Sr3HfGe2O9 (P-3m1); DFT (r2SCAN); shortest Ge–O distance: 1.87 Å; shortest Hf–O distance: 2.05 Å; shortest Sr–O distance: 2.69 Å
Zr6FeAu2 (P-62m); DFT (r2SCAN); shortest Zr–Fe distance: 2.54 Å; shortest Zr–Au distance: 2.94 Å
La4Ni2Pd5 (P2/m); DFT (r2SCAN); nearest-neighbour spacing d(Ni–Ni): 2.32 Å; shortest Ni–Pd distance: 2.61 Å; nearest-neighbour spacing d(Pd–Pd): 2.79 Å; shortest La–Pd distance: 2.93 Å
Mg8Pd2Ga (Cm); DFT (r2SCAN); shortest Mg–Pd distance: 2.66 Å; shortest Mg–Ga distance: 2.76 Å
CaAgZn2 (Cmcm); DFT (r2SCAN); nearest-neighbour spacing d(Zn–Zn): 2.53 Å; shortest Ag–Zn distance: 2.73 Å; shortest Ca–Ag distance: 2.98 Å
C7H6Cl2N4 (P2_1/c); r²SCAN+rVV10; shortest C–H distance: 1.09 Å; shortest C–N distance: 1.30 Å; nearest-neighbour spacing d(N–N): 1.34 Å; nearest-neighbour spacing d(C–C): 1.37 Å; shortest C–Cl distance: 1.72 Å
Cu3In (P63/mmc); DFT (r2SCAN); nearest-neighbour spacing d(Cu–Cu): 2.55 Å; shortest Cu–In distance: 2.73 Å
Ca5Pd2Ag2 (Cmce); DFT (r2SCAN); nearest-neighbour spacing d(Pd–Pd): 2.75 Å; shortest Ca–Pd distance: 3.04 Å; shortest Ca–Ag distance: 3.12 Å
Zr2CoPTe (P63/mmc); DFT (r2SCAN); shortest Co–P distance: 2.19 Å; shortest Zr–Co distance: 2.75 Å; shortest Zr–Te distance: 3.03 Å
YZrIn2 (P4/mmm); DFT (r2SCAN); shortest Zr–In distance: 3.14 Å; nearest-neighbour spacing d(Y–Y): 3.27 Å
La2CoIrN (P4/mmm); DFT (r2SCAN); shortest Co–N distance: 1.83 Å; shortest La–N distance: 2.57 Å; shortest La–Ir distance: 3.16 Å
La3O2Se2 (C2/m); DFT (r2SCAN); shortest La–O distance: 2.34 Å; shortest La–Se distance: 2.99 Å
SrY2Ru (P4/mmm); DFT (r2SCAN); shortest Y–Ru distance: 2.94 Å; nearest-neighbour spacing d(Sr–Sr): 3.47 Å
NbMoB (Cmcm); DFT (r2SCAN); nearest-neighbour spacing d(B–B): 1.88 Å; shortest Nb–B distance: 2.40 Å; shortest Mo–B distance: 2.50 Å
KTl2AlF6 (Fm-3m); DFT (r2SCAN); shortest Al–F distance: 1.81 Å; shortest K–F distance: 2.51 Å; shortest Tl–F distance: 3.08 Å
Ca2Pt3InGe4 (P-4m2); DFT (r2SCAN); shortest Pt–Ge distance: 2.44 Å; shortest In–Ge distance: 2.69 Å; shortest Ca–Ge distance: 3.23 Å